Q: What does isotropic Eliashberg theory in PBEsol give for La$_3$PdPt$_2$Sn$_3$ [P$\bar{6}$2m, No. 189]?
A: The superconducting temperature by isotropic Eliashberg theory is 0.0 K.

Task: estimate the isotropic Eliashberg theory in PBEsol result for V$_3$Re$_4$Si [R$\bar{3}$m, No. 166].
Answer: superconducting temperature by isotropic Eliashberg theory 1.4 K

Task: estimate the isotropic Eliashberg theory in PBEsol result for Nb$_3$GaB$_4$ [P$\bar{6}$m2, No. 187].
Answer: superconducting temperature by isotropic Eliashberg theory 0.3 K

Task: estimate the isotropic Eliashberg theory in PBEsol result for La3NiPt4 [P-6].
Answer: superconducting temperature by isotropic Eliashberg theory 0.0 K

Q: What does isotropic Eliashberg theory in PBEsol give for Ca$_2$Pt [Fm$\bar{3}$m, No. 225]?
A: The superconducting temperature by isotropic Eliashberg theory is 0.0 K.

Q: What does isotropic Eliashberg theory in PBEsol give for Nb$_4$BAs$_3$ [R3m, No. 160]?
A: The superconducting temperature by isotropic Eliashberg theory is 0.0 K.

Q: What does isotropic Eliashberg theory in PBEsol give for OsHg$_3$ [Pm$\bar{3}$m, No. 221]?
A: The superconducting temperature by isotropic Eliashberg theory is 0.0 K.

Task: estimate the isotropic Eliashberg theory in r²SCAN result for Nb$_6$SnSb [Pm$\bar{3}$, No. 200].
Answer: superconducting temperature by isotropic Eliashberg theory 20.2 K

Task: estimate the isotropic Eliashberg theory in PBEsol result for La$_2$PdPtGe$_6$ [P4mm, No. 99].
Answer: superconducting temperature by isotropic Eliashberg theory 0.0 K

Q: What does isotropic Eliashberg theory in PBEsol give for Ba2Au [R-3m]?
A: The superconducting temperature by isotropic Eliashberg theory is 0.0 K.

Task: estimate the isotropic Eliashberg theory in PBEsol result for LiCaAl$_2$Si$_2$ [P6$_3$/mmc, No. 194].
Answer: superconducting temperature by isotropic Eliashberg theory 0.2 K

Q: What does isotropic Eliashberg theory in PBEsol give for Ir$_2$BeSi [Fm$\bar{3}$m, No. 225]?
A: The superconducting temperature by isotropic Eliashberg theory is 0.0 K.